DFT results

With r2SCAN+rVV10, we obtain for rhombohedral Bi2Te3(0001) covered by hcp Er(10-10) a minimum distance across the interface d_min of 2.85 Å and an interfacial dipole of -1.20 eV.
With r2SCAN+rVV10, we obtain for I-42d CuAlS2(101) on 6H SiC(10-10) a minimum distance across the interface d_min of 1.84 Å.
With r2SCAN+rVV10, we obtain for Pm-3m RuAl(111) on Fm-3m ZrO2(111) a minimum distance across the interface d_min of 1.86 Å.
Calculations on tetragonal CuGaSe2(110) covered by cubic ScPt3(110) with r2SCAN+rVV10 yield a minimum distance across the interface d_min of 2.39 Å and an interfacial dipole of 0.03 eV.
Calculations on Fm-3m HoAs(100) on Fm-3m BaO(100) with r2SCAN+rVV10 yield a minimum distance across the interface d_min of 2.33 Å and an interfacial dipole of 3.07 eV.
Calculations on C2/m Lu2Si2O7(110) on Fd-3m Si(111) with r2SCAN+rVV10 yield a minimum distance across the interface d_min of 1.79 Å.
Calculations on monoclinic Ag2SiS3(001) covered by B1 LaBi(100) with r2SCAN+rVV10 yield a minimum distance across the interface d_min of 2.79 Å and an interfacial dipole of -0.597 eV.
With r2SCAN+rVV10, we obtain for pyroxene-type BiGaO3(001) covered by cubic C(100), lattice match 3 a minimum distance across the interface d_min of 1.23 Å.
With r2SCAN+rVV10, we obtain for cubic Rb2SnCl6(111) covered by fcc Co(111) a minimum distance across the interface d_min of 2.33 Å and an interfacial dipole of 1.11 eV.
With r2SCAN+rVV10, we obtain for tetragonal AlGaAs2(001) [zincblende (100)] covered by tetragonal NbAs(001) a minimum distance across the interface d_min of 2.61 Å.
With r2SCAN+rVV10, we obtain for trirutile-type MgTa2O6(101) covered by hexagonal Hf(10-10) a minimum distance across the interface d_min of 2.10 Å and an interfacial dipole of 0.121 eV.
With r2SCAN+rVV10, we obtain for columbite-type MgNb2O6(100) covered by orthorhombic BaPd(111) a minimum distance across the interface d_min of 2.53 Å and an interfacial dipole of 0.08 eV.